| crystal | space group | system | method | remark | result | observed |
|---|---|---|---|---|---|---|
| Be | P63/mmc | - | PBEsol | - | lowest Γ-point phonon frequency excluding acoustic modes (imaginary reported as negative) 469.0 cm^-1; c-axis resistivity due to electron-phonon scattering at 300 K 4.270 μΩ-cm; λ 0.164 | resistivity 4.3 μΩ cm (hexagonal, single crystal, along c, 298 K), electron–phonon coupling constant 0.24 (empirical value) |
| WC-type niobium(III) nitride | - | -1% biaxial strain in the (11-20) plane | PBEsol | - | lowest Γ-point phonon frequency excluding acoustic modes (imaginary reported as negative) 536.1 cm^-1 | - |
| Ca<sub>2</sub>PBr | R-3m | - | PBEsol | - | lowest Γ-point phonon frequency excluding acoustic modes (imaginary reported as negative) 77.01 cm^-1; relative permittivity ε<sub>r</sub> (electronic contribution, averaged over directions) 5.907; isotropic average of the lattice thermal conductivity tensor at 300 K 2.217 W/(m·K); in-plane (⊥ c) lattice thermal conductivity at 300 K 2.561 W/(m·K); κ<sub>L</sub>,c(300 K) 1.530 W/(m·K); isotropic average of the lattice thermal conductivity tensor at 300 K in the absence of isotopic disorder 2.232 W/(m·K) | - |
| palladium monosulfide | P6<sub>3</sub>/mmc | on the lattice of NiS | LDA | - | lowest Γ-point phonon frequency excluding acoustic modes (imaginary reported as negative) 142.2 cm^-1 | - |
| Li<sub>3</sub>Ag | Fm-3m | - | r2SCAN+D4 | doubtful | lowest Γ-point phonon frequency excluding acoustic modes (imaginary reported as negative) -80.46 cm^-1 | - |
| hexagonal lanthanum oxysulphide | - | +1.5% biaxial strain in the (0001) plane | PBEsol | - | lowest Γ-point phonon frequency excluding acoustic modes (imaginary reported as negative) 104.6 cm^-1; isotropic average of the lattice thermal conductivity tensor at 300 K 9.344 W/(m·K); in-plane (⊥ c) lattice thermal conductivity at 300 K 9.930 W/(m·K); κ<sub>L</sub>,c(300 K) 8.171 W/(m·K); isotropic average of the lattice thermal conductivity tensor at 300 K in the absence of isotopic disorder 9.356 W/(m·K) | unstrained La2O2S (hexagonal, P-3m1): thermal conductivity 0.05 W/(cm K) (single crystal) |
| RuNiSi<sub>4</sub> | P4/mmm | - | PBE | - | lowest Γ-point phonon frequency excluding acoustic modes (imaginary reported as negative) 120.8 cm^-1 | - |
| Ta<sub>3</sub>Ni | Pm-3m | - | PBEsol | - | lowest Γ-point phonon frequency excluding acoustic modes (imaginary reported as negative) 109.2 cm^-1 | - |